Calculated properties

r²SCAN+rVV10 gives B2 Ba1 S4 (P4/nbm) a ΔH_f of -1.13 eV per atom.
DFT (PBEsol) predicts that dolomite-type BaTi(BO3)2 has a ΔH_f of -2.88 eV per atom.
DFT (r2SCAN) predicts that Be1 Cu1 Sc2 (Fm-3m) has a ΔH_f of -0.15 eV per atom.
r²SCAN+D4 predicts that F4 O1 W1 (P-1) has a ΔH_f of -2.77 eV per atom. In the lab, F4 O1 W1 (C2/m) shows a formation enthalpy of -1394.4 kJ/mol, or -2.4087 eV/atom (298.15 K).
DFT (PBE) predicts that K1 S2 Zr1 (R-3m) has a ΔH_f of -1.53 eV per atom.
r²SCAN+U gives F6 Hg2 Na1 Ti1 (C2) a ΔH_f of -2.71 eV per atom.
DFT (r2SCAN) predicts that Na3SrNiGe (P-3m1) has a ΔH_f of -0.12 eV per atom.
r²SCAN+rVV10 predicts that Cl1 I2 Rh1 (C2/m) has a ΔH_f of -0.54 eV per atom.
DFT (PBEsol) predicts that Se1 Zn1 (P63/mmc) has a ΔH_f of -0.39 eV per atom. Measurements on Se1 Zn1 (stilleite, F-43m) find a formation enthalpy of -163 kJ/mol, or -0.845 eV/atom.
DFT (r2SCAN) gives Fe1 Mg1 S2 (R-3m) a ΔH_f of -1.00 eV per atom.
HSE06+D3 predicts that Ag1 Ga1 Ge1 Te4 (I-4) has a ΔH_f of -0.20 eV per atom.
DFT (r2SCAN) gives Al1 Hg2 Mg2 (P3) a ΔH_f of -0.16 eV per atom.
DFT (r2SCAN) predicts that Li2 Nd1 Sn1 (Fm-3m) has a ΔH_f of -0.53 eV per atom.
DFT (PBE) gives half-Heusler TiNiSi (no spin) a ΔH_f of -0.77 eV per atom.
r²SCAN+U gives K2CoSnO4 (I-4) a ΔH_f of -1.67 eV per atom.
HSE06+D3 gives Bi2 Cl1 La1 O4 (P4/mmm) a ΔH_f of -2.10 eV per atom.
DFT (r2SCAN) gives Cd2 In1 K1 Sn1 (P4/nmm) a ΔH_f of -0.18 eV per atom.
r²SCAN+U gives Fe1 Li1 Ni1 O3 (C2/m) a ΔH_f of -1.68 eV per atom.
DFT (r2SCAN) predicts that Mn1 N2 Si1 (Pna21) has a ΔH_f of -1.04 eV per atom.
DFT (r2SCAN) predicts that Os6B7H (P63/mmc) has a ΔH_f of -0.18 eV per atom.
DFT (PBE) predicts that O7 Th1 V2 (P63/mmc) has a ΔH_f of -2.86 eV per atom.
DFT (r2SCAN) predicts that ordered Sn0.1Ge0.8Si0.1 (P1) (no spin) has a ΔH_f of 0.03 eV per atom.
rev-vdW-DF2 predicts that Sb2Po2Se (R-3m) has a ΔH_f of -0.12 eV per atom.
DFT (r2SCAN) gives full-Heusler YPd2Bi a ΔH_f of -0.76 eV per atom.